Calculated properties

monoclinic RbNbOI4 (C2, #5) was studied in r2SCAN+rVV10, where its principal EFG component Vzz at the Rb site equals 2.50 ×10²¹ V/m², its EFG asymmetry parameter η at the Rb site equals 0.33, its magnitude of the Rb quadrupole coupling constant equals 8.08 MHz, its highest-frequency Rb NQR line equals 4.11 MHz, its principal EFG component Vzz at the Nb site equals -11.6 ×10²¹ V/m² and its EFG asymmetry parameter η at the Nb site equals 0.20.